With HSE06+D3, we obtain for monoclinic BrCuHO (space group P21/c) a volume per atom of 14.6 Å3/atom. Calculations on tetragonal MgSe2Zn (space group I-42d) with hybrid DFT (HSE06) yield a calculated lowest direct bandgap of 2.97 eV, a density ρ of 4.15 g/cm^3 and an energy relative to the most stable decomposition products of 12 meV/atom. Calculations on tetragonal Np2Pt2Tl (space group P4/mbm) with PBEsol+SOC (remark: not the ground state) yield a net magnetization of 1.26 μB/atom. Calculations on Se on the Hg site (Se_Hg) in orthorhombic BeHgSe2 (space group Pna21) with DD-RSH-CAM yield a double donor level (2+/1+) above E_v of 0.24 eV, a double donor level (2+/1+) below E_c of 2.00 eV, a donor level (1+/0) above E_v of 0.55 eV, a donor level (1+/0) below E_c of 1.69 eV, a transition level (0/2−) above E_v of 1.61 eV and a transition level (0/2−) below E_c of 0.63 eV. With DFT (r2SCAN), we obtain for CrGe2 (space group Pnma) a density of states at the Fermi level of 0.32 per eV per atom. With DFT (r2SCAN), we obtain for tetragonal AuIn2Sc (space group I4/mmm) a bulk modulus K of 82 GPa. With r²SCAN+rVV10, we obtain for rock-salt lead monoselenide a mean onsite force constant of the lead atoms of 47 N/m and a mean onsite force constant of the selenium atoms of 57 N/m. Calculations on tetragonal Na2TeO4 (sodium tellurate(VI)) (space group I4/mmm) with SevenNet-0 (machine-learned potential) yield a single-crystal elastic constant C44 of 22.14 GPa, a VRH Poisson's ratio of 0.283, a longitudinal acoustic velocity (polycrystalline average) of 5.683 km s⁻¹, a speed of sound (shear waves, polycrystal) of 3.127 km s⁻¹ and a θ_D from elastic constants of 436.2 K. With r²SCAN+rVV10, we obtain for Tl2U2HfSe6 (space group C2/m) a VB effective density of states at 300 K of 6.7e+19 per cm³, an energy offset ΔE to the next same-spin valence band of 0.00 eV and an E_VBM − E_VBM(opposite spin) of 1.44 eV. With r²SCAN+rVV10, we obtain for RbHg2Cl5 (space group P21/m) a mean Bader charge on rubidium atoms of 0.89 e, a mean Bader charge on mercury atoms of 0.87 e and a mean Bader charge on chlorine atoms of -0.53 e. Calculations on triclinic Sr(HSeO3)2 (strontium hydrogen selenite) (space group P-1) with r²SCAN+rVV10 yield a bulk modulus K of 33 GPa. With r²SCAN+U, we obtain for Cu3ZnF8 (space group Cm) a convex hull distance ΔE_hull of 77 meV/atom and a density ρ of 4.25 g/cm^3. With DFT (r2SCAN), we obtain for hexagonal F8Rb3Ta (space group P63mc) a mean Bader charge on rubidium atoms of 0.92 e, a mean Bader charge on tantalum atoms of 3.28 e and a mean Bader charge on fluorine atoms of -0.75 e. Calculations on monoclinic Ca4Ga2In5 (space group P2/m) with DFT (r2SCAN) yield a resistivity–mean free path product along the worst axis of 25.3 ×10⁻¹⁶ Ω m². Calculations on C9H11NOS (space group P-1) with r²SCAN+rVV10 shifted to the HSE06 gap yield a long-wavelength refractive index of 1.76, an electronic part of the relative permittivity (ε_el) of 3.11, an index of refraction at 589 nm of 1.81, a long-wavelength Δn of 0.421, a birefringence (λ = 589 nm) of 0.498 and an Abbe number V_d of 20. Calculations on orthorhombic BaCuSi2 (space group Cmcm) with MACE-MPA-0 (machine-learned potential) yield a volume per atom of 21.5 Å3/atom.